First-principles data

r²SCAN+U run on Mg1 O5 V2 in Cmcm, orthorhombic finished: avg. on-site spring constant k of Mg = 155 N/m, avg. on-site spring constant k of V = 578 N/m, avg. on-site spring constant k of O = 252 N/m
r2SCAN run on Cu1 Ir1 Rh1 Ti1 in Pmmm, orthorhombic finished: resistivity ρ at 300 K = 30.6 μΩ·cm
r2SCAN run on Ag2 Ba2 Zn15 in R3̄m, rhombohedral finished: calculated bandgap energy = 0.00 eV
HSE06 run on C₄H₆Cl₂CuN₂O₂ in Pc, monoclinic finished: calculated smallest direct gap = 3.54 eV
HSE06, without spin-orbit coupling run on wurtzite AlP in P63mc, light: sun, lifetime: 1, gap: HSE06, bands: semilocal finished: calculated band gap E_g in the photovoltaic cell = 2.66 eV; vs observed: AlP (zincblende, F-43m): band gap 2.43 eV (300 K, indirect)
r²SCAN+rVV10 run on amorphous Ga23Se70Te7 (remark: a learned potential made the glass) finished: harmonic phonon specific heat at 100 K = 0.218 kJ/(kg K), harmonic phonon specific heat at 150 K = 0.259 kJ/(kg K), harmonic phonon specific heat at 200 K = 0.279 kJ/(kg K), harmonic phonon specific heat at 250 K = 0.290 kJ/(kg K), harmonic phonon specific heat at 300 K = 0.296 kJ/(kg K), harmonic phonon specific heat at 400 K = 0.302 kJ/(kg K)
r2SCAN run on PbFCl-type PrOCl in P4/nmm finished: dominant Raman mode frequency = 471 cm⁻¹, Raman peak area percent (strongest line) = 34, absolute Raman efficiency of the dominant peak = 140 ×10⁻⁹ per cm per sr, combined scattering efficiency of all Raman-active modes = 400 ×10⁻⁹ per cm per sr, average electronic contribution to the dielectric constant = 4.06
PBEsol run on As3 B1 Ga2 in I4̄m2, tetragonal finished: average volume per atom = 19.4 Å3/atom
r2SCAN run on H1 Li3 O5 Te1 in P1̄, triclinic, (001) surface plane finished: surface energy = 0.58 J/m²
r2SCAN run on Cu2 In1 S1 Se2 in Cc, monoclinic finished: bulk modulus B = 70 GPa
ensemble Monte Carlo (on r²SCAN's valleys corrected by HSE06, with an input set by hand) run on Li2MgSe2 in R3m, bands: hse06, direction: fastest, kelvin: 300, field: 100, length: 50, alpha: 0.63 (remark: with an input chosen by hand) finished: peak electron drift velocity = 1.35 10⁷ cm/s, electric field to reach 90% of the maximum electron drift velocity = 96 kV/cm, percentage fall in electron velocity from its maximum on doubling the field = 11 %, drift velocity of electrons in an electric field of 100 kV/cm = 1.24 10⁷ cm/s, average energy per electron in an electric field of 100 kV/cm = 0.104 eV, electron ⟨v⟩ over the first 50 nm travelled at F = 100 kV/cm = 1.22 10⁷ cm/s
r²SCAN+rVV10 run on C11H8ClN5O7 in P-1 finished: distance to the convex hull = 513 meV/atom, atomization energy per atom = 4.82 eV/atom, crystal density = 1.83 g/cm3
r²SCAN+rVV10 run on KWO3 in Pn-3 finished: magnetic moment = 0.00 μ_B/atom
HSE06 run on Ca2Fe2Ge2C in C2/m finished: calculated smallest direct gap = 0.61 eV
PBEsol + SOC run on TaW in Pm-3m finished: ħω_ph at 50% of cumulative ρ(77 K) = 18 meV
HSE06+D3(BJ) run on 3R-TaSe₂, pressure: 6 GPa finished: lowest zone-centre optic mode frequency (negative when imaginary) = 161.6 cm⁻¹
r2SCAN run on Pd2 Rh1 Sc4 in Cmmm, orthorhombic finished: reflectivity for light of wavelength 450 nm = 33 %, reflectivity for light of wavelength 550 nm = 47 %, reflectivity for light of wavelength 633 nm = 57 %, reflectivity for light of wavelength 650 nm = 58 %
r2SCAN run on Al1 Gd3 S7 V1 in P6₃, hexagonal finished: one-dimensional rms displacement of Gd atoms at 0 K = 0.036 Å, one-dimensional rms displacement of Al atoms at 0 K = 0.050 Å, one-dimensional rms displacement of V atoms at 0 K = 0.043 Å, one-dimensional rms displacement of S atoms at 0 K = 0.050 Å
r2SCAN run on N6 Zn1 in C2, monoclinic finished: high-frequency edge of the phonon DOS = 2291 cm⁻¹, ω_LO,max at Γ = 2290 cm⁻¹, DOS-weighted average phonon frequency ω_av = 582 cm⁻¹, first-moment Debye temperature = 1116 K, widest gap in the phonon density of states = 726 cm⁻¹, zero-point vibrational energy (ZPVE) = 108.2 meV/atom
r²SCAN+rVV10 run on Nb₅Si₃(100) on top of LiCl(100) (remark: this method failed a lab check: work of separation) finished: interfacial work of separation = 0.876 J/m²
GW (G₀W₀@r²SCAN) run on CdZn4Se4S in Imm2 finished: calculated bandgap energy = 2.57 eV
HSE06 run on Br2 Ge1 Y2 in P3̄m1, trigonal finished: calculated smallest direct gap = 0.97 eV, calculated band gap with SOC = 0.43 eV
r2SCAN run on Mg1 Nb1 Sb1 in P4/nmm, tetragonal finished: crystal density = 6.160 g/cm3, average nearest-neighbour interatomic distance = 2.895 Å, lattice parameter a = 4.261 Å, unit cell dimension c = 7.095 Å, average nearest-neighbor distance at the 12-coordinate Nb site = 3.001 Å
r2SCAN run on monoclinic SiP₂O₇ finished: elastic tensor component C44 = 93.8 GPa, elastic tensor component C55 = 77.0 GPa, elastic tensor component C66 = 60.5 GPa, elastic tensor component C15 = -2.0 GPa, elastic tensor component C25 = -7.7 GPa, elastic tensor component C35 = -3.2 GPa